{"compound": "Ga4Sb3As", "space_group": "#121", "method": "r2SCAN+rVV10", "net magnetic moment [μB per formula unit]": 0.00}
{"compound": "LiAgCuMg4In2AlS10", "space_group": "#5", "method": "r2SCAN", "total spin moment [μB/formula unit]": 0.00}
{"compound": "Ca6V3FeO12", "space_group": "R32", "method": "r2SCAN", "remark": "another spin order may be lower", "magnetic moment [μB/formula unit]": 9.00}
{"compound": "Cu2InGaTe4", "space_group": "#121", "method": "HSEsol", "net magnetic moment per formula unit [μB]": 0.00}
{"compound": "SrZrAsH", "space_group": "#129", "method": "PBEsol", "net magnetic moment [μB/formula unit]": 0.00}
{"compound": "Rb2RuF6", "space_group": "#164", "method": "r2SCAN", "remark": "other calculations of this phase find no net moment", "net moment per formula unit [μB]": 2.00}
{"compound": "Ni3CoN", "space_group": "#160", "method": "LDA", "net moment [μB per formula unit]": 0.32}
{"compound": "RbSc3Ta2W2O16", "space_group": "#15", "method": "HSE06", "magnetic moment [μB/formula unit]": 0.00}
{"compound": "TiV2Mn3", "space_group": "#123", "method": "optB88-vdW", "remark": "doubtful", "total magnetic moment [μB per formula unit]": 0.64}
{"compound": "Heusler Ni2VGa", "method": "r2SCAN+D3", "net magnetic moment [μB/formula unit]": 0.00}
{"compound": "Sc4CoCu3", "space_group": "#123", "method": "r2SCAN", "remark": "doubtful", "magnetic moment [μB/formula unit]": 0.59}
{"compound": "BaAl2O(BO3)2", "space_group": "#155", "method": "rev-vdW-DF2", "total spin moment per formula unit [μB]": 0.00}
{"compound": "V2ReS3Se3", "space_group": "Cm", "method": "SOGGA", "remark": "another spin order may be lower", "total spin moment per formula unit [μB]": 0.73}
{"compound": "PdGeF6", "space_group": "P-31c", "method": "r2SCAN", "magnetic moment [μB/formula unit]": 0.00}
{"compound": "Sr3LaMn4O12", "space_group": "Im-3m", "method": "r2SCAN+U", "magnetic moment [μB per formula unit]": 0.00}
{"compound": "orthorhombic MoGe2", "method": "PBEsol", "total spin moment per formula unit [μB]": 0.00}
{"compound": "orpiment (As2S3)", "space_group": "P21/c", "method": "r2SCAN+rVV10", "magnetic moment per formula unit [μB]": 0.00}
{"compound": "CrF2", "space_group": "#140", "method": "r2SCAN+U", "total magnetic moment per formula unit [μB]": 0.00}
{"compound": "Mg5Ga2", "space_group": "#72", "method": "r2SCAN", "total spin moment per formula unit [μB]": 0.00}
{"compound": "LiY2MgZrN4", "space_group": "R3m", "method": "r2SCAN", "total magnetic moment [μB/formula unit]": 0.00}
{"compound": "SrPtN", "space_group": "#131", "method": "rev-vdW-DF2", "magnetic moment per formula unit [μB]": 0.00}
{"compound": "K2PdI6", "space_group": "#225", "method": "r2SCAN+rVV10", "net magnetic moment [μB/formula unit]": 0.00}
{"compound": "BiSc23Al40O96", "space_group": "#21", "method": "r2SCAN", "magnetic moment [μB per formula unit]": 0.00}
{"compound": "BeSiAsP", "space_group": "I212121", "method": "r2SCAN", "net moment [μB per formula unit]": 0.00}
{"compound": "CeVO4", "space_group": "#141", "method": "HSE06+D3", "remark": "in its own antiferromagnetic order", "total magnetic moment per formula unit [μB]": 0.00}
{"compound": "Sr3CoIrO6", "space_group": "C2/c", "method": "PBE+U", "total magnetic moment [μB/formula unit]": 2.00}
{"compound": "Pr17Dy6LuO36", "space_group": "#1", "method": "r2SCAN", "remark": "4f moments left out", "magnetic moment [μB per formula unit]": 0.00}
{"compound": "SrTh4(AsO4)6", "space_group": "#1", "method": "r2SCAN", "magnetic moment [μB/formula unit]": 0.00}
{"compound": "KCu3MnS4", "space_group": "P-43m", "method": "SCAN", "remark": "another spin order may be lower", "magnetic moment [μB/formula unit]": 3.00}
{"compound": "Rb4NiO5", "space_group": "P-1", "method": "r2SCAN+U", "magnetic moment [μB/formula unit]": 0.00}
{"compound": "MgFeSi2N4", "space_group": "#7", "method": "r2SCAN", "magnetic moment [μB/formula unit]": 0.00}
{"compound": "Na4Co7O16", "space_group": "#4", "method": "HSE06", "remark": "another spin order may be lower", "total spin moment [μB per formula unit]": 11.00}